Simulation summary

LDA predicts that Li₄H₃I in No. 221 (remark: doubtful: the cell and its end members may not have kept one structure) has an energy of mixing from LiH and LiI in the Fm-3m structure of 351.9 meV/atom.